With r²SCAN, we obtain for NiRu3P2 (Pmc21) (remark: elastically unstable) an elastic tensor component C44 of -98.4 GPa, an elastic tensor component C55 of 88.9 GPa and an elastic tensor component C66 of 42.4 GPa.